Fe2CoNi (P4/mmm, tetragonal) / DFT (PBEsol) (remark: doubtful: the cell's symmetry or starting geometry may have kept it from a lower structure) / net magnetic moment: 7.72 μB per formula unit
ThRuP (P63/mmc, hexagonal) / DFT (PBEsol) / net magnetic moment: 0.00 μB per formula unit
Fe4CoIn2 (R-3m, rhombohedral) / DFT-LDA / net magnetic moment: 9.58 μB per formula unit
LiFe3OsO8 (Cm, monoclinic) / r2SCAN meta-GGA / net magnetic moment: 0.00 μB per formula unit
SmGaSb2 (C2221, orthorhombic) / r2SCAN meta-GGA (remark: 4f moments left out) / net magnetic moment: 0.00 μB per formula unit
KVO2 (I-42d, tetragonal) / r2SCAN+U / net magnetic moment: 2.0 μB per formula unit
BiFe2F9 (P321, trigonal) / r2SCAN meta-GGA (remark: not the ground state) / net magnetic moment: 10.00 μB per formula unit
TiNiSi-type MnNiSi / DFT (PBE) / net magnetic moment: 2.81 μB per formula unit
CoNiCu4 (P2/m) / HISS (remark: doubtful: the cell isn't fully relaxed; another spin order may be lower) / net magnetic moment: 2.88 μB per formula unit
VNiRu3Be3 (R-3m) / r2SCAN meta-GGA / net magnetic moment: 0.00 μB per formula unit
Hf3ZrN4 (R-3m, rhombohedral) / r2SCAN meta-GGA / net magnetic moment: 0.00 μB per formula unit
double perovskite NiMnSc2O6 / r2SCAN+U / net magnetic moment: 5.0 μB per formula unit
Cu(OH)Cl (P21/c) / r2SCAN+U+rVV10 / net magnetic moment: 0.00 μB per formula unit
Sc2MnIr2Sn (P-3m1, trigonal) / r2SCAN meta-GGA (remark: another spin order may be lower) / net magnetic moment: 4.21 μB per formula unit
Fr2CrAs2 (Ibam, orthorhombic) / r2SCAN+rVV10 / net magnetic moment: 2.0 μB per formula unit
Nb2MoTe4 (P-1, triclinic) / r2SCAN+rVV10 / net magnetic moment: 0.00 μB per formula unit
Zr2Nb2CoIrSi4 (C222, orthorhombic) / DFT (PBEsol) (remark: another spin order may be lower) / net magnetic moment: 1.04 μB per formula unit
LiMn2S3 (Cmc21, orthorhombic) / r2SCAN meta-GGA (remark: the magnetic order is undecided) / net magnetic moment: 0.00 μB per formula unit
LiGaTeS (I212121, orthorhombic) / r2SCAN meta-GGA / net magnetic moment: 0.00 μB per formula unit
Ca2ZnGe (P21/m, monoclinic) / BEEF-vdW / net magnetic moment: 0.00 μB per formula unit
Mg2RhB6 (Pmma, orthorhombic) / r2SCAN meta-GGA / net magnetic moment: 0.00 μB per formula unit
FePt3 (I4/mmm, tetragonal) / HSE06 hybrid DFT / net magnetic moment: 4.77 μB per formula unit
Ti6Fe7 (R-3m) / r2SCAN meta-GGA (remark: doubtful; another spin order may be lower) / net magnetic moment: 9.05 μB per formula unit
EuTi16Ge15O48 (R3, rhombohedral) / r2SCAN+U+rVV10 (remark: the magnetic order is undecided) / net magnetic moment: 7.00 μB per formula unit
Ca2Mn2Ge2C (C2/m) / DFT-LDA (remark: another spin order may be lower) / net magnetic moment: 2.30 μB per formula unit
DyScPtCu (Pmc21, orthorhombic) / r2SCAN meta-GGA (remark: 4f moments left out) / net magnetic moment: 0.00 μB per formula unit
brownmillerite-type Sr2Fe2O5 (Ima2, orthorhombic) / r2SCAN+U+rVV10 / net magnetic moment: 0.00 μB per formula unit
TiNbO4 (R-3m, rhombohedral) / DFT (PBEsol) (remark: another spin order may be lower) / net magnetic moment: 0.99 μB per formula unit
delafossite CuRhO2 (R-3m, rhombohedral) / r2SCAN meta-GGA / net magnetic moment: 0.00 μB per formula unit
Li2MoF5 (C2/m, monoclinic) / r2SCAN meta-GGA / net magnetic moment: 0.00 μB per formula unit
Gd3TiO (P-4m2) / DFT (PBEsol) (remark: doubtful) / net magnetic moment: 0.00 μB per formula unit
AuBr2 (P-1) / r2SCAN+rVV10 / net magnetic moment: 0.00 μB per formula unit